{"formula": "cubic ErIrBe4 (110)", "sg": "F-43m", "xc": "r2SCAN", "surface energy [J/m2]": 2.10}
{"formula": "C10H9BrN4OS", "sg": "P-1", "xc": "r²SCAN+rVV10", "nearest-neighbour H–O distance [angstrom]": 0.99, "nearest-neighbour H–N distance [angstrom]": 1.03, "nearest-neighbour C–H distance [angstrom]": 1.08, "nearest-neighbour C–N distance [angstrom]": 1.30, "nearest-neighbour C–O distance [angstrom]": 1.34, "first-neighbor distance r(C–C) [angstrom]": 1.37}
{"formula": "Na4InBr5", "case": "(100) slab, roughly 14 Å in thickness, a {310} face of the cubic parent, outermost sodium substituted with lithium", "xc": "HISS", "electron affinity χ [eV]": 1.85}
{"formula": "cubic Nb11W5", "sg": "Pm-3m", "xc": "Eliashberg theory (on r²SCAN's linear response, with PBEsol's spin-orbit correction)", "ξ_clean (r²SCAN, incl. spin-orbit coupling correction, if any) [nm]": 107, "r2SCAN λ⟨ω²⟩ with spin-orbit correction where applied [meV²]": 244, "logarithmic average phonon frequency ω_log in r2SCAN, including any spin-orbit correction [meV]": 14.1}
{"formula": "K2CdO(O2)", "sg": "Cc", "xc": "HSE06", "calculated minimum direct energy gap [eV]": 2.97, "calculated band gap with SOC [eV]": 2.97}
{"formula": "NdPdTl", "sg": "P-62m", "xc": "r2SCAN", "bulk modulus B0 [GPa]": 86}
{"formula": "orthorhombic Pd2As", "sg": "Amm2", "xc": "r2SCAN", "width of the photon-energy range with hyperbolic dispersion [eV]": 0.00, "average interband dielectric loss factor ε″ over the 800–2500 nm band": 28}
{"formula": "tetragonal CaCu2SiAs", "sg": "I4mm", "xc": "PET-OMat-S (machine-learned potential)", "cell volume per atom [Å³ per atom]": 17.0}
{"formula": "tetragonal Tl3InAt4", "sg": "I4/mmm", "xc": "r²SCAN+rVV10 shifted to the HSE06 gap", "static index of refraction (electronic only)": 2.73, "ion-clamped dielectric constant": 7.43, "optical constant n at 589 nm": 3.20, "birefringence in the long-wavelength limit": 0.007, "Δn(589 nm)": 0.069, "direct absorption onset at α = 1 μm⁻¹ [eV]": 1.63}
{"formula": "cubic Rh2CrGa", "sg": "Fm-3m", "xc": "r²SCAN + SOC", "Rh orbital moment for magnetization along [1 1 −1] [Bohr magnetons]": -0.015, "Rh orbital moment for magnetization along [1 −1 0] [Bohr magnetons]": -0.004}
{"formula": "monoclinic KSmSiSe4", "sg": "P21", "xc": "r²SCAN+rVV10", "cell volume per atom [Å³ per atom]": 27.9}
{"formula": "IrSiS", "sg": "P21/c", "case": "As on S's site, in the growth that favours it most", "xc": "r²SCAN with HSE06 band edges", "remark": "further charges may be stable", "formation energy (EF = Eg/2) [eV]": 1.13}
{"formula": "GaAl2NP2", "sg": "Imm2", "xc": "PBEsol", "directional harmonic mean hole mass ⟨1/mh*⟩⁻¹ [m_e]": 0.518, "modulus of rigidity (Hill average) [GPa]": 57.40, "Young's modulus E in the Hill approximation [GPa]": 145.7, "Poisson's ratio from the Hill-averaged bulk and shear moduli": 0.270, "calculated Vickers hardness (empirical relation) [GPa]": 8.667}
{"formula": "KNaGdTaO5", "sg": "P4/nmm", "xc": "r2SCAN", "one-dimensional rms displacement of K atoms at 0 K [angstrom]": 0.068, "one-dimensional rms displacement of Na atoms at 0 K [angstrom]": 0.057, "one-dimensional rms displacement of Gd atoms at 0 K [angstrom]": 0.033, "one-dimensional rms displacement of Ta atoms at 0 K [angstrom]": 0.029, "one-dimensional rms displacement of O atoms at 0 K [angstrom]": 0.060}
{"formula": "orthorhombic Dy2OS2", "sg": "Pnma", "case": "S vacancy (V_S), multiplicity 4, Wyckoff letter c, fractional position 0.4, 0.25, 0.01", "xc": "r²SCAN with HSE06 band edges", "remark": "further charges may be stable", "spectral width of the emission at room temperature (h⁺ capture, initial q = +1) [eV]": 0.51}
{"formula": "rhombohedral Cs2Rb2KCuSb2", "sg": "R-3m", "xc": "r²SCAN+rVV10", "me* [m_e]": 0.24}
{"formula": "Mg3Ge2O5(OH)4", "sg": "P31m", "xc": "r²SCAN+rVV10 shifted to the HSE06 gap", "static index of refraction (electronic only)": 1.61, "ion-clamped dielectric constant": 2.58, "optical constant n at 589 nm": 1.62, "birefringence in the long-wavelength limit": 0.042, "Δn(589 nm)": 0.042, "constringence": 56}
{"formula": "rhombohedral Tl4Pm3ErS8", "sg": "R-3m", "xc": "r²SCAN+rVV10 shifted to the HSE06 gap", "static index of refraction (electronic only)": 2.59, "ion-clamped dielectric constant": 6.69, "optical constant n at 589 nm": 2.77, "birefringence in the long-wavelength limit": 0.051, "Δn(589 nm)": 0.066, "direct absorption onset at α = 1 μm⁻¹ [eV]": 3.02}
{"formula": "orthorhombic Ba3VO6", "sg": "Cmc21", "xc": "r²SCAN shifted to the HSE06 gap", "direct absorption onset at α = 10 μm⁻¹ [eV]": 1.25, "limiting efficiency of a 0.5-micrometre-thick solar cell based on the direct absorption spectrum [%]": 28.3}
{"formula": "orthorhombic KNaMnS3", "sg": "Cmcm", "xc": "HSE06", "calculated energy band gap [eV]": 0.00}
{"formula": "TiSnO4", "sg": "Cmmm", "xc": "DD-RSH-CAM", "calculated Eg (direct) [eV]": 4.418}
{"formula": "MgBeSi2As4", "sg": "I-4", "case": "-3% biaxial strain in the (001) plane, other dimensions held", "xc": "PBEsol", "directional harmonic mean hole mass ⟨1/mh*⟩⁻¹ [m_e]": 0.252, "E_strained − E_unstrained [meV per atom]": 20.36, "mean in-plane stress σ∥ (positive = tensile) [GPa]": -5.427}
{"formula": "hexagonal YThAl6", "sg": "P-6m2", "xc": "r2SCAN", "density of states at the Fermi level with spin-orbit coupling [per eV per atom]": 0.17}
{"formula": "tetragonal TlAg2InS4", "sg": "I-4", "xc": "r²SCAN+rVV10", "bulk modulus B0 [GPa]": 60}